Computed values

Crystal & Symmetry & Method & Remark & Surface energy σ [J m⁻²] \\
\hline
monoclinic GdAg₄Ir₃S₈O₃₂(111) & C2/m & r²SCAN & perhaps lowered by a distortion & 0.61 \\